{"compound": "NbP2S8", "space_group": "P-4n2", "method": "r2SCAN", "volume of the unit cell (Z = 4) [Å³]": 1120}